tetragonal Hf1 In6 Y1 (P4/mmm); r2SCAN meta-GGA; unscreened Drude plasma energy: 5.26 eV; lowest plasmon energy: 12.38 eV; −Re(ε)/Im(ε) at a wavelength of 633 nm: 0.33; absorptance averaged over the solar spectrum in the opaque limit: 31 %; visible transmittance T_vis at a film thickness of 10 nm: 16 %; spectral extent of optical hyperbolicity: 0.00 eV
hexagonal Mg5 Y1 (P6/mmm); r2SCAN meta-GGA; unscreened Drude plasma energy: 4.56 eV; smallest principal value of unscreened ħω_p: 4.25 eV; lowest plasmon energy: 10.64 eV; −Re(ε)/Im(ε) at a wavelength of 633 nm: 0.47; absorptance averaged over the solar spectrum in the opaque limit: 31 %; visible transmittance T_vis at a film thickness of 10 nm: 20 %